DFT results

formula & symmetry & case & functional & remark & result \\
\hline
lanthanum chromite (001) grown on silicon(110) & - & - & r2SCAN+rVV10 & - & ideal work of separation 2.09 J/m^2; smallest cross-interface atomic separation 1.72 angstrom; interface dipole barrier -1.38 eV \\
GePd$_{2}$SiTi$_{2}$ & #160 & +1.2% biaxial strain in the (0001) plane & HSEsol & - & computed min. direct gap 1.605 eV \\
C$_{5}$H$_{5}$CdIN$_{6}$O & #14 & - & r2SCAN+rVV10 & - & cadmium 4d occupation number per atom 10; cadmium 4d band centre (filled states only, valence band top at zero) -6.69 eV; carbon 2p occupation number per atom 2.4; carbon 2p band centre (filled states only, valence band top at zero) -5.44 eV; oxygen 2p occupation number per atom 5.1; oxygen 2p band centre (filled states only, valence band top at zero) -4.26 eV \\
AuHf$_{6}$In & #200 & - & DFT-r2SCAN & - & rigidity modulus 68.2 GPa; modulus of elasticity in tension 172 GPa; ν 0.26; ρ 13.8 g/cm^3; B 121 GPa; universal anisotropy index A^U 0.41 \\
HoMnSi & #62 & (101) face, outermost layer HoSi, subsurface Ho & DFT-r2SCAN & - & electron work function 3.14 eV \\
Y2TiTe4 & C2/m & - & r2SCAN+rVV10 & - & absolute value of the spin moment μ$_{S}$ at the Ti site (SOC included) 1.39 μB \\
amorphous Si$_{0.79}$Y$_{0.11}$Sr$_{0.1}$O$_{1.84}$ & - & - & DFT-HSE06 & a learned potential made the glass & computed E$_{g}$ including tail states 5.848 eV \\
Ba2LuO3Br & P4/nmm & - & DFT-PBEsol & - & volume per atom 20.1 A^3/atom \\
AsCo$_{3}$O$_{8}$ & #12 & (11-1) face, outermost layer CoAsO$_{4}$, subsurface 2 O, from the bulk band edges & r2SCAN+U & - & surface ionisation energy 7.19 eV \\
Al$_{3}$In$_{2}$RhY$_{3}$ & #189 & - & SevenNet-l3i5 (machine-learned potential) & - & lowest zone-center optical phonon frequency (negative if imaginary) 79.90 1/cm \\
BeCdO$_{4}$Zn$_{2}$ & #160 & - & SevenNet-0 (machine-learned potential) & - & heat of formation -1.51 eV/atom \\
Y4PtCu3 & Pmm2 & - & DFT-r2SCAN & - & single-crystal elastic constant C44 31.2 GPa; single-crystal elastic constant C55 13.5 GPa; single-crystal elastic constant C66 35.5 GPa \\